1. Al3FeCo2Ni2 (space group I4mm): MACE-MPA-0 (machine-learned potential) unit cell volume 189.7 Å³, number of formula units Z 2, volume per atom 11.86 Å³
2. Fr2SnI4 (space group I4/mmm): PET-MAD-S 1.6+D3(BJ) (machine-learned potential) unit cell volume 724.2 Å³, number of formula units Z 2, volume per atom 51.73 Å³
3. MnAl3N4 (space group Cm): DFT-r2SCAN unit cell volume (Z = 2) 165.4 Å³
4. TlF2 (space group R-3m): DFT-r2SCAN unit cell volume (hexagonal axes, Z = 6) 300.2 Å³, volume per atom 16.68 Å³
5. Mg2In2S3Te2 (space group P-3m1): BEEF-vdW unit cell volume 252.6 Å³, number of atoms in the cell 9, volume per atom 28.07 Å³
6. LaFeSnN (space group P4/nmm): DFT-PBEsol unit cell volume 142.7 Å³, number of atoms in the cell 8
7. NaLiCrO4 (space group Cmcm): optB88-vdW unit cell volume (28 atoms) 355.3 Å³, volume per atom 12.69 Å³
8. Ti3Nb2N5 (space group R-3m): PET-OMAD-S (machine-learned potential) unit cell volume (hexagonal axes, Z = 3) 293.3 Å³